First-principles data

KUF6 (R-3) was studied in DFT (PBEsol) (remark: another spin order may be lower), where its magnetic moment per formula unit equals 1.00 μB.

CrO2 (Pa-3) was studied in hybrid DFT (HSE06), where its total magnetic moment per formula unit equals 2.00 Bohr magnetons.

Within DFT (r2SCAN), MgPd3 (P63/mmc) (remark: the magnetic order is undecided) is found to have a net moment of 0.23 μB/formula unit.

Within DFT (r2SCAN), RuTaO4 (P2_12_12) is found to have a total magnetic moment per formula unit of 0.00 Bohr magnetons.

Within DFT (r2SCAN), NbBeSi (Immm) is found to have a magnetic moment of 0.00 μB per formula unit.

Within DFT (r2SCAN), CeRhGe (Pnma) is found to have a total spin moment of 0.00 μB per formula unit.

Cr4AgZnTe8 (F-43m) was studied in hybrid DFT (HSE06) (remark: another spin order may be lower), where its total magnetic moment per formula unit equals 11.55 μB.

Within DFT (r2SCAN), Hf3Ni4Si4 (Immm) is found to have a magnetic moment of 0.00 μB/formula unit.

L12 PtNi3 (Pm-3m) was studied in DFT (PBE), where its net moment equals 2.45 μB/formula unit.

Mg2Cu3Zn (P63/mmc) was studied in r²SCAN+rVV10, where its total magnetic moment per formula unit equals 0.00 μB.

Within DFT (r2SCAN), Ni2Pd6H (Fm-3m) is found to have a magnetic moment per formula unit of 3.90 μB.

Mn2Fe3Pt2Co (Pmm2) was studied in DFT (r2SCAN) (remark: doubtful: it relaxed to a cell whose proportions differ from the given one's by over 8%; another spin order may be lower), where its net magnetic moment equals 19.31 μB per formula unit.